Computed values

LiNbIrIn (F-43m) was studied in PET-MAD-S 1.6+D3(BJ) (machine-learned potential), where its unit cell volume equals 249.9 Å³ and its number of atoms in the cell equals 16.
Nb4AlC3 (P63/mmc) was studied in DFT (PBEsol), where its unit cell volume equals 203.7 Å³, its number of formula units Z equals 2 and its volume per atom equals 12.73 Å³.